Rb2AgCuBr4Cl2 (I4/mmm) | r²SCAN+rVV10 | energy above the convex hull: 17 meV per atom | cohesive energy Ec: 2.92 eV/atom | total DOS at the Fermi energy: 0.20 per eV per atom | band value of the electronic specific heat coefficient: 4.6 mJ/(mol K²) | ρ_calc: 4.46 g/cc
CoAgRu (P2/m) | PBEsol+DMFT | γel: 42.36 mJ/(mol K²)
SrV2(P2O7)2 (P-1) | r²SCAN+U | 50 K vibrational entropy: 23 J/(mol K) | 100 K vibrational entropy: 82 J/(mol K) | 200 K vibrational entropy: 214 J/(mol K) | 298 K vibrational entropy: 334 J/(mol K) | 600 K vibrational entropy: 609 J/(mol K) | 1000 K vibrational entropy: 853 J/(mol K)
Sc2Ge (Pnma) | r2SCAN meta-GGA | energy above the convex hull: 81 meV per atom | cohesive energy Ec: 4.71 eV/atom | total DOS at the Fermi energy: 0.42 per eV per atom | band value of the electronic specific heat coefficient: 3.00 mJ/(mol K²) | ρ_calc: 4.46 g/cc
Tl3NpS3 (P21/m) | r²SCAN+rVV10 | cohesive energy Ec: 4.04 eV/atom | total DOS at the Fermi energy: 0.15 per eV per atom | band value of the electronic specific heat coefficient: 2.45 mJ/(mol K²) | ρ_calc: 7.73 g/cc | formation energy E_f calculated with spin–orbit coupling (SOC): -0.938 eV/atom
CuSnGeTe3 (P2_1/m) | r²SCAN+rVV10 | energy above the convex hull: 79 meV per atom | cohesive energy Ec: 3.28 eV/atom | total DOS at the Fermi energy: 0.47 per eV per atom | band value of the electronic specific heat coefficient: 6.72 mJ/(mol K²) | ρ_calc: 6.51 g/cc | formation energy E_f calculated with spin–orbit coupling (SOC): -0.078 eV/atom
Ti2Pd3Ag (P4/mmm) | r2SCAN meta-GGA | energy above the convex hull: 78 meV per atom | cohesive energy Ec: 4.53 eV/atom | total DOS at the Fermi energy: 0.87 per eV per atom | band value of the electronic specific heat coefficient: 12.36 mJ/(mol K²) | ρ_calc: 9.13 g/cc
ZrNi2Si2 (I4/mmm) | PBEsol+DMFT | γel: 6.500 mJ/(mol K²)
CaRhBi3 (Amm2) | r²SCAN+rVV10 | energy above the convex hull: 121 meV per atom | cohesive energy Ec: 3.53 eV/atom | total DOS at the Fermi energy: 0.49 per eV per atom | band value of the electronic specific heat coefficient: 5.75 mJ/(mol K²) | ρ_calc: 9.35 g/cc | formation energy E_f calculated with spin–orbit coupling (SOC): -0.368 eV/atom
YScRuO6 (P-31c) | r2SCAN meta-GGA | energy above the convex hull: 84 meV per atom | cohesive energy Ec: 6.02 eV/atom | total DOS at the Fermi energy: 0.38 per eV per atom | band value of the electronic specific heat coefficient: 8.10 mJ/(mol K²) | ρ_calc: 4.85 g/cc
Zr3NiSi2 (Pnma) | r2SCAN meta-GGA | energy above the convex hull: 38 meV per atom | cohesive energy Ec: 6.02 eV/atom | total DOS at the Fermi energy: 0.65 per eV per atom | band value of the electronic specific heat coefficient: 9.24 mJ/(mol K²) | ρ_calc: 6.06 g/cc
CaIn6Sn (P4/mmm) | r2SCAN meta-GGA | cohesive energy Ec: 2.62 eV/atom | total DOS at the Fermi energy: 0.45 per eV per atom | band value of the electronic specific heat coefficient: 8.56 mJ/(mol K²) | ρ_calc: 6.64 g/cc | formation energy E_f calculated with spin–orbit coupling (SOC): -0.158 eV/atom
CeCuAsH (P-3m1) | r2SCAN meta-GGA | energy above the convex hull: 0.0 meV per atom | cohesive energy Ec: 4.20 eV/atom | total DOS at the Fermi energy: 0.13 per eV per atom | band value of the electronic specific heat coefficient: 1.20 mJ/(mol K²) | ρ_calc: 7.11 g/cc
ErFe5P3 (Pnma) | r2SCAN meta-GGA | energy above the convex hull: 10 meV per atom | total DOS at the Fermi energy: 0.46 per eV per atom | band value of the electronic specific heat coefficient: 9.72 mJ/(mol K²) | ρ_calc: 7.58 g/cc | total magnetization excluding 4f moments: 0.00 μB per formula unit
Ca6Cu3Ge5 (Cm) | r2SCAN meta-GGA | energy above the convex hull: 23 meV per atom | cohesive energy Ec: 3.69 eV/atom | total DOS at the Fermi energy: 0.34 per eV per atom | band value of the electronic specific heat coefficient: 11.3 mJ/(mol K²) | ρ_calc: 4.28 g/cc
Hf3Fe2Zn (P4/mmm) | r2SCAN meta-GGA | energy above the convex hull: 54 meV per atom | cohesive energy Ec: 5.16 eV/atom | total DOS at the Fermi energy: 0.49 per eV per atom | band value of the electronic specific heat coefficient: 6.96 mJ/(mol K²) | ρ_calc: 12.02 g/cc | formation energy E_f calculated with spin–orbit coupling (SOC): -0.185 eV/atom
AgIn2NiBiSb (C2), at 4 GPa | PBEsol+DMFT | γel: 6.612 mJ/(mol K²)
TiPd2Zn3 (P4mm) | r2SCAN meta-GGA | energy above the convex hull: 73 meV per atom | cohesive energy Ec: 3.31 eV/atom | total DOS at the Fermi energy: 0.42 per eV per atom | band value of the electronic specific heat coefficient: 5.94 mJ/(mol K²) | ρ_calc: 8.71 g/cc
MgNi2Ga5 (Immm) | r2SCAN meta-GGA | energy above the convex hull: 111 meV per atom | cohesive energy Ec: 3.36 eV/atom | total DOS at the Fermi energy: 0.34 per eV per atom | band value of the electronic specific heat coefficient: 6.32 mJ/(mol K²) | ρ_calc: 6.55 g/cc
Zr2Mn3Ru (P6_3/mmc) | r2SCAN meta-GGA | energy above the convex hull: 43 meV per atom | cohesive energy Ec: 4.84 eV/atom | total DOS at the Fermi energy: 0.92 per eV per atom | band value of the electronic specific heat coefficient: 13.02 mJ/(mol K²) | ρ_calc: 7.63 g/cc
Ag7Au5 (C2/m) | r2SCAN meta-GGA | energy above the convex hull: 35 meV per atom | cohesive energy Ec: 3.14 eV/atom | total DOS at the Fermi energy: 0.26 per eV per atom | band value of the electronic specific heat coefficient: 7.3 mJ/(mol K²) | ρ_calc: 13.73 g/cc | formation energy E_f calculated with spin–orbit coupling (SOC): -0.034 eV/atom
VW (Pm-3m) | PBEsol+DMFT | γel: 4.636 mJ/(mol K²)
La8Au2In (C2/m) | r2SCAN meta-GGA | energy above the convex hull: 28 meV per atom | cohesive energy Ec: 4.16 eV/atom | total DOS at the Fermi energy: 0.83 per eV per atom | band value of the electronic specific heat coefficient: 21.4 mJ/(mol K²) | ρ_calc: 7.61 g/cc | formation energy E_f calculated with spin–orbit coupling (SOC): -0.473 eV/atom
Sr2Cu4AlSi (P-3m1) | r2SCAN meta-GGA | energy above the convex hull: 8 meV per atom | cohesive energy Ec: 3.71 eV/atom | total DOS at the Fermi energy: 0.34 per eV per atom | band value of the electronic specific heat coefficient: 6.32 mJ/(mol K²) | ρ_calc: 4.95 g/cc